Computed values

crystal; symmetry; system; method; remark; conduction-band effective mass [m0]; lab value
Ta2O5; P-1; -; GLLB-SC; -; 0.98; -
Ba3In2O5Te; P4/mmm; -; r2SCAN; -; 0.22; -
SrCaSmBiO6; P-1; -; r2SCAN; -; 0.64; -
CdMg2SO2; Cm; -; HSE06; -; 0.26; -
Ba3Sr3S2Se4; C2; -; HSE06; doubtful; 0.41; -
RbTbTe4; P4/nbm; -; r2SCAN+rVV10; -; 0.59; -
Sr2VS4; Pnn2; -; r2SCAN+rVV10; -; 6.80; -
NiHgF6; R-3; -; PBEsol; -; 3.02; -
LiTl2CuTe2; Ibam; -; r2SCAN+rVV10; -; 0.23; -
Zn5CdS2Se4; P1; -; TASK; -; 0.18; -
In2SeS; -; two-dimensional crystal; vdW-DF-C09; -; 0.21; -
CoV2Se4; C2/m; -; r2SCAN; -; 1.90; -
AmTiSiO5; Cc; -; r2SCAN+U; -; 25.00; -
TlRbLi2TeSe; Pm; 2 + 2 superlattice; r2SCAN; doubtful; 0.37; -
MoS2; P6_3/mmc; -; r2SCAN+rVV10; -; 0.72; MoS2 (P63/mmc): electron mass 0.85 m_e (approximate, electron-doped surface layer, density of order 1e13 cm-2, ARPES)
CaGe4O9; C2; -0.5% biaxial strain in the (010) plane; PBEsol; -; 0.35; -